r2SCAN + spin-orbit coupling predicts that ZnInAlTe3Se [P1] has a σ/τ (undoped, best-conducting axis, 900 K) of 0.0010 ×10¹⁸ per Ω m s, a second-largest eigenvalue of the σ/τ tensor at zero doping and 900 K of 0.00070 ×10¹⁸ per Ω m s and a σ/τ (no doping, third principal direction, T = 900 K) of 0.00037 ×10¹⁸ per Ω m s.

r2SCAN + spin-orbit coupling gives PdS2 [C2/m, no. 12] (remark: The undoped crystal's own electrons and holes change the coefficient by 10 μV/K or more up to 10¹⁹ per cm³ at 300 K, up to 10²⁰ at 600 K and up to 10²⁰ at 900 K, and the second set's often at heavier doping and lower temperature too. Those values, of which some even have their sign reversed, hang on the gap, and on giving electrons and holes the same relaxation time. r2SCAN usually makes a gap too narrow. HSE06 gives these bands a gap of 0.84 eV) a σ/τ (no doping, third principal direction, T = 300 K) of 0.11 ×10¹⁸ per Ω m s, a σ/τ (no doping, third principal direction, T = 600 K) of 1.5 ×10¹⁸ per Ω m s and a σ/τ (no doping, third principal direction, T = 900 K) of 4.3 ×10¹⁸ per Ω m s.